Simulation summary

Q: What does DFT-r2SCAN give for Ba12MgAg5 (No. 71)?
A: The electrons per atom (filled shells, Ba 5p) is 6.0, the band centre from the Fermi level (filled shells, Ba 5p) is -14.60 eV, the electrons per atom (filled shells, Ag 4d) is 9.9 and the band centre from the Fermi level (filled shells, Ag 4d) is -4.90 eV.